Computed values

LiAgCuCl4 (Imma) / r2SCAN shifted to the HSE06 gap / refractive index at long wavelengths: 2.04 / electronic permittivity: 4.15 / refractive index at 589 nm: 2.49 / birefringence at long wavelengths: 0.093 / birefringence at 589 nm: 0.346 / onset of direct absorption at 1 per μm: 2.09 eV
Nd2Cu2O5 (Pbam) / r2SCAN shifted to the HSE06 gap / refractive index at long wavelengths: 2.38 / electronic permittivity: 5.66 / refractive index at 589 nm: 2.53 / birefringence at long wavelengths: 0.268 / birefringence at 589 nm: 0.365 / Abbe number: 10
monoclinic CrFe$_{2}$O$_{5}$ (C2/c) / r2SCAN+U shifted to the HSE06 gap / refractive index at long wavelengths: 2.52 / electronic permittivity: 6.37 / refractive index at 589 nm: 3.13 / birefringence at long wavelengths: 0.152 / birefringence at 589 nm: 0.508 / onset of direct absorption at 1 per μm: 2.10 eV
monoclinic PmNd$_{2}$Li$_{3}$Se$_{6}$ (C2/m) / r2SCAN shifted to the HSE06 gap / refractive index at long wavelengths: 2.50 / electronic permittivity: 6.24 / refractive index at 589 nm: 2.70 / birefringence at long wavelengths: 0.107 / birefringence at 589 nm: 0.141 / onset of direct absorption at 1 per μm: 3.12 eV
orthorhombic NpBa$_{2}$KS$_{5}$ (Immm) / r2SCAN+rVV10 shifted to the HSE06 gap / refractive index at long wavelengths: 2.33 / electronic permittivity: 5.44 / refractive index at 589 nm: 2.56 / birefringence at long wavelengths: 0.123 / birefringence at 589 nm: 0.492 / onset of direct absorption at 1 per μm: 1.68 eV
orthorhombic TaRhSr$_{4}$O$_{8}$ (Cmmm) / r2SCAN shifted to the HSE06 gap / refractive index at long wavelengths: 2.04 / electronic permittivity: 4.17 / refractive index at 589 nm: 2.09 / birefringence at long wavelengths: 0.007 / birefringence at 589 nm: 0.011 / Abbe number: 30
cubic CrAcO$_{3}$ (Pm$\bar{3}$m) / r2SCAN+U shifted to the HSE06 gap / refractive index at long wavelengths: 2.15 / electronic permittivity: 4.61 / refractive index at 589 nm: 2.19 / Abbe number: 39 / onset of direct absorption at 1 per μm: 4.71 eV / calculated onset above band gap: 0.35 eV
CsCO2N6 (P21/c) / r2SCAN shifted to the HSE06 gap / refractive index at long wavelengths: 1.70 / electronic permittivity: 2.89 / refractive index at 589 nm: 1.74 / birefringence at long wavelengths: 0.246 / birefringence at 589 nm: 0.269 / Abbe number: 27
hexagonal Nb$_{2}$SrBa$_{3}$O$_{9}$ (P6$_{3}$/m) / r2SCAN shifted to the HSE06 gap / refractive index at long wavelengths: 1.96 / electronic permittivity: 3.85 / refractive index at 589 nm: 2.00 / birefringence at long wavelengths: 0.072 / birefringence at 589 nm: 0.078 / Abbe number: 35
monoclinic VP$_{4}$O$_{12}$ (C2/c) / r2SCAN+U shifted to the HSE06 gap / refractive index at long wavelengths: 1.72 / electronic permittivity: 2.96 / refractive index at 589 nm: 1.77 / birefringence at long wavelengths: 0.126 / birefringence at 589 nm: 0.158 / Abbe number: 18
tetragonal Pb$_{2}$B$_{2}$S$_{5}$ (P4$_{1}$2$_{1}$2) / r2SCAN shifted to the HSE06 gap / refractive index at long wavelengths: 2.77 / electronic permittivity: 7.68 / refractive index at 589 nm: 3.03 / birefringence at long wavelengths: 0.071 / birefringence at 589 nm: 0.099 / onset of direct absorption at 1 per μm: 2.64 eV
orthorhombic PbSbO$_{2}$I (Cmcm) / r2SCAN shifted to the HSE06 gap / refractive index at long wavelengths: 2.46 / electronic permittivity: 6.04 / refractive index at 589 nm: 2.61 / birefringence at long wavelengths: 0.141 / birefringence at 589 nm: 0.165 / onset of direct absorption at 1 per μm: 3.18 eV